compound, symmetry, theory, refractive index in the long-wavelength limit, ε∞, real refractive index (589 nm), long-wavelength birefringence, birefringence at a wavelength of 589 nm, Abbe no.
FrP3O8, P-3, r2SCAN shifted to the HSE06 gap, 1.62, 2.63, 1.63, 0.018, 0.019, 81